DFT results

* PbHgSe₂ (C2/m): hybrid DFT (HSE06) N(E) within ~0.2 eV of EF 0.061 states/eV per atom
* Zr₃AlN(001) (Cmcm) on a Nb₅Te₄(100) (I4/m) substrate: r²SCAN+rVV10 separation work 1.23 J m-2, closest atomic contact across the interface 2.62 angstrom, V_CPD -0.0436 eV
* CaFeAuP (P4/nmm): DFT (r2SCAN) log-log slope of magnetic moment versus volume 0.90, bulk modulus (K) 73.4 GPa
* Ti₃Co₂Ga₃ (P-62m): PBEsol+DMFT at 600 K with a fixed double counting, paramagnetic Eg (DMFT, paramagnetic) 0.0 eV, effective mass enhancement from dynamical mean-field theory 1.25, DMFT electronic specific heat coefficient per formula unit 11.5 mJ/(mol K²), largest instantaneous local magnetic moment along one axis from DMFT 1.61 μ_B, maximum persistent local moment μ_loc (one Cartesian component, paramagnetic DMFT) 0.15 μ_B
* ordered Mg₀.₅Zn₀.₅Al₃ (Amm2): DFT (r2SCAN) σ_abs/V for a small spherical nanoparticle in water at λ = 400–700 nm 3.7 μm²/μm³, σ_abs/V for a small spherical nanoparticle in water at λ = 700–1350 nm 1.1 μm²/μm³
* Li2CeCoH8 (P-3m1): DFT (r2SCAN) Ce magnetic moment 0.95 μ_B
* Ba₂AgZn₃Bi₄ (P-4m2): r²SCAN+rVV10 average QTAIM charge of Ba 1.31 e, average QTAIM charge of Ag -0.27 e, average QTAIM charge of Zn 0.05 e, average QTAIM charge of Bi -0.63 e
* Hg3CdTe4 (P-43m): r²SCAN+rVV10 lowest E_f (antisite pair) -0.01 eV